Q: What does GLLB-SC give for GaGeSe in R-3m?
A: The theoretical excess of the least direct gap over the band gap in GLLB-SC is 0.00 eV.